Simulation summary

Task: estimate the r2SCAN+rVV10 result for the barium–bismuth anti-site defect pair in barium bismuth oxide (BaBi<sub>2</sub>O<sub>4</sub>) (No. 12) (charge: 0).
Answer: ΔE for site exchange of a nearby atom pair 0.96 eV

Q: What does r2SCAN+U give for the tantalum–vanadium anti-site defect pair in tantalum vanadium oxide (TaVO<sub>4</sub>) (No. 13) (charge: 0)?
A: The ΔE for site exchange of a nearby atom pair is 0.67 eV.

Q: What does DFT-r2SCAN give for the copper–mercury anti-site defect pair in copper mercury aluminum sulfide (CuHg<sub>2</sub>AlS<sub>4</sub>) (No. 82) (charge: 0)?
A: The ΔE for site exchange of a nearby atom pair is 0.31 eV.

Task: estimate the DFT-r2SCAN result for Mg and Zn on each other's sites in MgZnO2 (Pmc21) (charge: 0).
Answer: ΔE for site exchange of a nearby atom pair 0.02 eV

Task: estimate the DFT-r2SCAN result for the cobalt–germanium anti-site defect pair in cobalt germanide (Co<sub>2</sub>Ge) (No. 62) (charge: 0).
Answer: ΔE for site exchange of a nearby atom pair 1.14 eV